First-principles data

crystal  space group  system  method  remark  result
BaPt3Ge3  Pm-3n  -  r²SCAN  -  interband imaginary permittivity ε″ at 3 eV 5.9; interband imaginary permittivity ε″ at 5 eV 6.5
silver sesquioxide (Ag$_{2}$O$_{3}$)  Fdd2, no. 43  -3% (100) biaxial strain, out-of-plane dimension fixed  MACE-MPA-0 (machine-learned potential)  -  lowest ω$_{opt}$(Γ) (< 0 if imaginary) 76.46 cm⁻¹
Ba3InTe2O9  P-3m1  -  r²SCAN  -  Ba 5d partial density of states at the Fermi level per eV per Ba atom 0.004; In 5s partial density of states at the Fermi level per eV per In atom 0.11; In 5p partial density of states at the Fermi level per eV per In atom 0.081; Te 5s partial density of states at the Fermi level per eV per Te atom 0.36; Te 5p partial density of states at the Fermi level per eV per Te atom 0.089; O 2p partial density of states at the Fermi level per eV per O atom 0.16
Rb$_{3}$ZrTe$_{3}$  C2/m, no. 12  -  r²SCAN+rVV10  -  average QTAIM charge of Rb 0.79 e; average QTAIM charge of Zr 1.44 e; average QTAIM charge of Te -1.27 e
Pb$_{2}$TeO$_{5}$  C2/c, no. 15  mobile holes (h⁺)  r²SCAN + SOC  -  S (300 K, doping 1e+18 cm⁻³) 652 μV K⁻¹; S (300 K, doping 1e+19 cm⁻³) 454 μV K⁻¹; S (300 K, doping 1e+20 cm⁻³) 261 μV K⁻¹; S (300 K, doping 1e+21 cm⁻³) 106 μV K⁻¹
In$_{4}$NP$_{3}$  P3m1, no. 156  -  GFN1-xTB (tight binding)  -  lowest ω$_{opt}$(Γ) (< 0 if imaginary) 35.08 cm⁻¹
Ba4CuInS6  P21/c  -  r²SCAN+rVV10  -  Cu-site V$_{zz}$ 10.6 ×10²¹ V/m²; EFG asymmetry parameter η at the Cu site 0.33; magnitude of C$_{Q}$(Cu) 56.6 MHz; frequency of the uppermost Cu NQR line 28.8 MHz; In-site V$_{zz}$ -2.69 ×10²¹ V/m²; EFG asymmetry parameter η at the In site 0.37
Ca$_{2}$ZnBiAs  P2$_{1}$/m, no. 11  -  r²SCAN and r²SCAN+rVV10  -  optical dielectric constant 11.5; ε$_{ion}$ 7.33; real part of the refractive index 3.39; n$_{max}$ − n$_{min}$ 0.825; normal-incidence reflectivity from ε$_{∞}$ 0.296; high-frequency polarizability α$_{∞}$ 26.0 Å³ per formula unit
Ag$_{3}$SnP$_{7}$  P2$_{1}$/m, no. 11  -  r²SCAN + SOC  The undoped crystal's own electrons and holes change the coefficient by 10 μV/K or more up to 10¹⁸ per cm³ at 600 K and up to 10¹⁹ at 900 K, and the second set's often at heavier doping and lower temperature too. Those values hang on the gap, and on giving electrons and holes the same relaxation time. r2SCAN usually makes a gap too narrow. HSE06 gives these bands a gap of 1.09 eV  intrinsic Seebeck coefficient along the direction of highest electrical conductivity at 600 K 142 μV K⁻¹; intrinsic Seebeck coefficient along the direction of highest electrical conductivity at 900 K 123 μV K⁻¹; 600 K undoped thermopower along the axis of second-highest σ -534 μV K⁻¹; 900 K undoped thermopower along the axis of second-highest σ -354 μV K⁻¹; Seebeck coefficient S of the undoped material at 600 K along the principal axis of lowest conductivity -30 μV K⁻¹; Seebeck coefficient S of the undoped material at 900 K along the principal axis of lowest conductivity -54 μV K⁻¹
Rb$_{2}$Nd$_{2}$ZrSe$_{6}$  C2/m, no. 12  -  HSE  4f levels left out  calculated band gap E$_{g}$ 2.25 eV
Zr$_{2}$Ge  I4/mmm, no. 139  -  r²SCAN  -  R(450 nm) 48 %; R(550 nm) 52 %; R(633 nm) 56 %; R(650 nm) 56 %
CdUO$_{2}$(TeO$_{3}$)$_{2}$  C2/m, no. 12  -  HSE  -  calculated minimum direct energy gap 3.85 eV; calculated band gap with SOC 3.65 eV; calculated smallest same-k valence-to-conduction gap with SOC 3.68 eV